K₂Ba₃Se₆ (Pmm2)
functional: r2SCAN+rVV10
net moment: 0.00 μB per formula unit

YAu₃O₆ (P1̄)
functional: r²SCAN
net moment: 0.00 μB per formula unit

Rb₂GeSe₃ (P1̄)
functional: r²SCAN
net moment: 0.00 μB per formula unit

Ca₂CdP₂ (Cmc2₁)
functional: r²SCAN
net moment: 0.00 μB per formula unit

SrPbLa8Si6O26 (P3)
functional: r²SCAN
net moment: 0.00 μB per formula unit

strontium monofluoride (SrF) (P4/mmm)
functional: GGA-PBE
net moment: 0.00 μB per formula unit

Ga2S3 (R-3m)
functional: rev-vdW-DF2
net moment: 0.00 μB per formula unit

AuCu3-type LaPd₃
functional: r²SCAN
net moment: 0.00 μB per formula unit

Cu2As (P4/nmm)
functional: r²SCAN
net moment: 0.00 μB per formula unit

Cs3Ta2OCl10 (I4/mmm)
functional: r2SCAN+rVV10
net moment: 1.00 μB per formula unit

LaNi₁₂Zn (Fm3̄c)
functional: GGA-PBE
remark: another spin order may be lower
net moment: 4.40 μB per formula unit

Ba₂CrSbO₆ (P6̄m2)
functional: r2SCAN+rVV10
net moment: 0.00 μB per formula unit